First-principles data

Task: estimate the r²SCAN+rVV10 result for orthorhombic ZnCd2Te2Se [Cmc21, orthorhombic].
Answer: average volume per atom 30.1 A^3/atom

Q: What does r2SCAN meta-GGA give for orthorhombic PtLaCaSi3 [Fmmm, orthorhombic]?
A: The DOS at the Fermi level (SOC included) is 0.19 per eV per atom and the atomization energy per atom with SOC is 5.16 eV/atom.

Task: estimate the r²SCAN+U result for Cr2O3 [R-3c].
Answer: electron mass m* in the basal (ab) plane 2.8 m0 and electron effective mass along the c axis 3.1 m0

Q: What does r2SCAN meta-GGA give for Ni in Cu at 400 K?
A: The segregation free energy at grain boundaries (ΔF_seg) is -0.026 eV, the E_seg at the most stable site is -0.027 eV and the ΔV per solute atom is -1.343 Å³.

Task: estimate the r²SCAN+rVV10 result for W2C(010) grown on MgSb2O6(101).
Answer: shortest interfacial contact distance 1.83 Å and interface dipole potential step ΔV -0.414 eV

Q: What does r2SCAN meta-GGA give for orthorhombic YPb2RbF8 [Pmmm, orthorhombic]?
A: The E above hull is 38 meV per atom, the crystal binding energy relative to isolated atoms is 4.71 eV/atom, the crystal density is 6.07 g/cm^3 and the formation energy with SOC is -3.182 eV/atom.

Q: What does r2SCAN meta-GGA give for rhombohedral Co2SrSi [R-3m, rhombohedral]?
A: The reflectance (λ = 450 nm) is 46 %, the reflectance (λ = 550 nm) is 50 %, the reflectance (λ = 633 nm) is 55 % and the reflectance (λ = 650 nm) is 58 %.

Task: estimate the GGA-PBEsol result for rhombohedral ordered Sn0.125Si0.375Ge0.5 [R3m, rhombohedral].
Answer: lowest optical-branch frequency at the BZ center (negative for an imaginary mode) 44.53 cm-1

Task: estimate the r2SCAN meta-GGA result for SrCu6Si4 [P-6m2].
Answer: reflection dip wavelength λ_dip 400 nm and dip reflectance 46 %

Q: What does rev-vdW-DF2 give for orthorhombic LiK2CsCl4 [Cmmm, orthorhombic]?
A: The average volume per atom is 29.4 A^3/atom.

Q: What does r2SCAN meta-GGA give for orthorhombic Fe14CrSi [Cmmm, orthorhombic]?
A: The m(Cr) is -2.66 Bohr magnetons and the m(Si) is -0.10 Bohr magnetons.

Q: What does GGA-PBEsol give for tetragonal Cu3AgCo3 [I4mm, tetragonal]?
A: The density of electronic states g(E) within roughly 0.2 eV on either side of the Fermi level is 0.879 states/eV per atom, the spin polarization near EF is -64.40 % and the largest atomic spin magnetic moment is 1.600 Bohr magnetons.